Simulation summary

compound	space group	theory	result
Ca2PdZn3Ga4	P-4m2	r²SCAN	interband ε2 (0.5 eV) 81; interband ε2 (0.75 eV) 38; interband ε2 (1 eV) 22; interband ε2 (1.25 eV) 17; interband ε2 (1.5 eV) 22; interband ε2 (2 eV) 13
C6H18Cl4MnN2	P21/c	r2SCAN with spin–orbit coupling	magnetic anisotropy constant 0.0050 MJ/m³